Simulation summary

Ir3VY2 in R-3m by r²SCAN => electron phonon coupling lambda 0.32, three lowest branches share of lambda 18 %, superconducting temperature 0.00 K, superconducting temperature anisotropic 0.00 K, Sommerfeld coefficient with phonon enhancement 10 mJ/(K² mol of formula units), states of both spins at Fermi level 0.56 per eV per atom
InMg6Ba2 in P-3m1 by WC => volume 29.5 Å³ per atom
SrPd9Pt3 in C2/m by r²SCAN => states at Fermi level with spin-orbit coupling 1.08 per eV per atom
cubic double perovskite NbAlSr2O6, +1.2% uniaxial strain along [111] by r²SCAN (remark: doubtful) => hole mass (harmonic mean over directions) 1.173 m_e
a-Te0.53As0.35S0.12 by r2SCAN+rVV10 (remark: a learned potential made the glass) => density 5.07 g/cm³
CrNaSi2O6 in C2/c, (11-1) slab, terminated by NaO over SiO, from the bulk band edges by HSE => surface electron affinity 2.87 eV
Ni2AuGa in Pmma, (001) surface, 12.3 Å film by MACE-MPA-0 (machine-learned potential) => surface energy 1.46 J/m²
monoclinic CrCl3 by vdW-DF3-opt2 => spin moment of Cr 2.65 μB [measured: CrCl3 (hexagonal): ordered moment = 2.7 μB (for Cr, neutron diffraction)]
VIr on GaSb(110) by r2SCAN with HSE06 band edges (remark: this method failed its lab check) => electron barrier 0.44 eV, hole barrier 0.10 eV
Zr6PrSb7O24 in P1 by HSE (remark: 4f levels left out) => calculated band gap 3.78 eV
Sc2CaO4 in Pnma, at 600 K by r²SCAN => median free path (heat carriers) 8.5 nm, median speed (heat carriers) 4.2 km/s, median lifetime (heat carriers) 1.8 ps
alpha-quartz SiO2 in P3221, C on O's site next to interstitial Cu by PBE0 (remark: the host may rearrange around C_O–Cu_i(-3); C_O–Cu_i(-3) may not be converged; the host may rearrange around Cu_i(-1)) => binding energy (positive if they attract) (C_O(-2) + Cu_i(-1) → C_O–Cu_i(-3)) 0.16 eV
Ba4O3 in P-43m, F dopant on an O site by r2SCAN+rVV10 with HSE06 band edges => zero phonon line (electron capture at charge +1) 0.25 eV, relaxation energy (electron capture at charge +1) 0.25 eV, mean phonon energy (electron capture at charge +1) 16 meV, lower bound on the Huang Rhys factor (electron capture at charge +1) 15.3, classical barrier to nonradiative capture (electron capture at charge +1) 0.00 eV
ZnMg2SrF8 in Cmmm by r²SCAN => distance to the next valence band 0.01 eV
BaTi3B4O12 in C2 by r2SCAN+U (remark: without LO-TO splitting) => highest zone-center phonon frequency 1348 cm⁻¹
TaCeLaN4 in Cmcm by r2SCAN shifted to the HSE06 gap => refractive index at long wavelengths 3.34, electronic permittivity 11.2, refractive index at 589 nm 3.74, birefringence at long wavelengths 0.125, birefringence at 589 nm 0.718, onset of direct absorption at 1 per μm 1.20 eV
CuLaOTe in P4/nmm, (102) slab, terminated by CuO over Te by r²SCAN => surface energy 0.49 J/m²
CrPSe3S in C2/m by r2SCAN+rVV10 => rms displacement at 298 K (Cr, a) 0.083 Å, rms displacement at 298 K (Cr, b) 0.092 Å, rms displacement at 298 K (Cr, c) 0.115 Å, rms displacement at 298 K (P, a) 0.082 Å, rms displacement at 298 K (P, b) 0.100 Å, rms displacement at 298 K (P, c) 0.114 Å
HfMn in Fd-3m by r²SCAN (remark: the magnetic order is undecided) => largest atomic moment 3.18 μB, magnetisation 0.00 T, size of the spin polarisation at Fermi level 2 %
Sr5W3O14 in Cc, (001) surface, ending in Sr over Sr and O, from the bulk band edges by HSE => surface ionization energy 4.60 eV
InNiCuF6 in P-31c, at 300 K by r2SCAN+U => cubic forces at classical thermal displacements percent of harmonic 24, four phonon percent of heat carrying phonons scattering 23, tunnelling percent of conductivity 34
Ba4InSn in C2/c by r²SCAN => density 4.36 g/cm³
HoAl3 in R-3m by r²SCAN => volume 18.9 Å³ per atom
quadruple perovskite MnBi2Cs4Cl12 by r2SCAN+U+rVV10 => largest spin moment within a sphere 4.45 μB